Simulation summary

According to r2SCAN meta-GGA, Yb2RuOsO6 (space group C2/m, No. 12) has a N(EF) including spin-orbit coupling of 0.84 per eV per atom. According to r2SCAN meta-GGA, γ-Au5Zn8 has a N(EF) including spin-orbit coupling of 0.13 per eV per atom. According to r2SCAN+rVV10, Y4BiSb2As (space group P2/m) has a N(EF) including spin-orbit coupling of 0.11 per eV per atom. According to r2SCAN meta-GGA, Sr2Pt2Ag (space group C2/c, No. 15) has a N(EF) including spin-orbit coupling of 0.34 per eV per atom.